Simulation summary

Calculations on C8H8N4O2 (P21/c) (at 2 GPa) with HSE06+D3 yield a longest center-to-vertex distance in the H coordination polyhedron of 1.092 Å and a relative change in volume ΔV/V0 of -9.099 %.